Simulation summary

compound; space group; case; method; remark; result; experiment
Zr3NiPt2Zn2Al; Amm2, #38; -; r2SCAN meta-GGA; -; "principal EFG component V_zz at the Ni site -2.17 ×10²¹ V/m²; EFG asymmetry (Ni) 0.90; Ni quadrupolar coupling constant C_Q (absolute value) 8.50 MHz; Ni NQR frequency ν_NQR (highest line) 4.78 MHz; principal EFG component V_zz at the Zn site 1.00 ×10²¹ V/m²; EFG asymmetry (Zn) 0.78"; -
Cu3Au-type TiPt3; -; -; r2SCAN meta-GGA; -; "lattice constant a 3.921 Å; crystal density 17.44 g/cm3; nearest-neighbor distance averaged over all atoms 2.772 Å; shortest Ti–X distance (X in the first shell) 2.772 Å; longest Ti–neighbour distance in the first coordination sphere 2.772 Å"; a = 3.898 Å (L1_2, 298 K)
CsNdNb2O7; P4/mmm; -; r2SCAN meta-GGA; -; "nearest-neighbour Nb–O distance 1.78 Å; nearest-neighbour Nd–O distance 2.65 Å; nearest-neighbour Cs–O distance 3.21 Å"; -
SrPdP (100); I41md, #109; 6.3 Å slab; r2SCAN meta-GGA; -; surface energy 1.15 J/m²; -
LaAgCdAs2; P3m1, #156; -; HSE06 hybrid DFT; -; "theoretical smallest valence-to-conduction band separation at the same k-point 1.04 eV; theoretical E_g^SOC 0.97 eV"; -
Sr4Sb2N; I4/mmm; -; r²SCAN + SOC; -; "magnetocrystalline anisotropy constant 0.11 MJ/m³; magnetocrystalline energy 0.15 meV per magnetic atom"; -
Ca4Mg (110); P-421c, #114; 19.9 Å slab; vdW-DF2; doubtful: it includes the strain energy of another functional's geometry; surface energy 0.38 J/m²; -
LiCuPdCl6; P42nm, #102; -; r2SCAN meta-GGA; -; theoretical electronic band gap 0.45 eV; -
Sr4Cu2O7; P21/c, #14; Cu vacancy; HSE06 hybrid DFT; -; "ε(0/+1) − E_v 0.96 eV; E_c − ε(0/+1) 1.22 eV; ε(-1/0) − E_v 1.27 eV; E_c − ε(-1/0) 0.90 eV"; -
V6O5F19; P1; -; r²SCAN+U+rVV10; -; "in-plane electron mass 6.0 m₀; density-of-states mass of conduction electrons 15 m₀; effective density of states in the conduction band at 300 K 1.4e+21 cm⁻³; spacing of the two lowest conduction bands in the spin channel of the CBM 0.00 eV; effective mass of holes 28 m₀; in-plane hole mass 19 m₀"; -
Cs2Cu2GeBr6; C2/m, #12; -; r²SCAN+rVV10 shifted to the HSE06 gap; -; "RI at 589 nm (along c) 2.36; refractive index n along [010] at λ = 589 nm 2.37; n(589 nm) for E ⊥ bc 2.42"; -
a-Dy2Zr2O7/1L MoS2 insulator-semiconductor interface; -; -; r²SCAN with hybrid band edges; "a learned potential made the glass; this method failed its lab check; 4f levels left out"; "conduction-band offset ΔE_c (insulator minus the semiconductor) 2.941 eV; valence-band offset ΔE_v (barrier for holes from the semiconductor into the insulator) 0.747 eV"; -